Computed values

Formula & Symmetry & Functional & Result \\
\hline
Cs1 F6 Ga1 Sr1 & P312, trigonal & DFT-r2SCAN & cell volume V (9 atoms) 187.5 Å³ \\
Be2 Cu1 Ga1 Se4 & I-42m, tetragonal & DFT-r2SCAN & cell volume V 312.3 Å³; number of formula units Z 2 \\
InNbO4 & C2/m & MACE-MPA-0 (machine-learned potential) & cell volume V 713.0 Å³; number of formula units Z 8 \\
Ag2 Co1 Ti1 & P4mm, tetragonal & DFT-PBEsol & cell volume V (Z = 1) 59.67 Å³ \\
Cl6 I1 Tl1 & R-3m, rhombohedral & SevenNet-l3i5 (machine-learned potential) & cell volume V (hexagonal axes, Z = 3) 809.3 Å³; volume per atom 33.72 Å³ \\
In1 K2 O4 Sc1 & P2/m, monoclinic & DFT-PBEsol & cell volume V (Z = 1) 111.5 Å³; volume per atom 13.93 Å³ \\
elemental selenium & Pm-3m, cubic & DFT-PBEsol & cell volume V (1 atom) 21.64 Å³ \\
Cu2CoSiO5 & C2/m & PET-OMat-S (machine-learned potential) & cell volume V 423.3 Å³; number of atoms in the cell 36 \\